Calculated properties

We ran r²SCAN+rVV10 on Al22.6Si16.3O50.1N11 glass (remark: a learned potential made the glass) and found that its vibrational entropy at 300 K is 1.55 k_B per atom and its zero-point energy is 98.4 meV/atom.